Calculated properties

Formula & Symmetry & Theory & Unit-cell volume (24 atoms) [Å³] & Volume per atom [Å³] \\
\hline
ZnGeN2 & C222 & HSE06 & 271.7 & 11.32 \\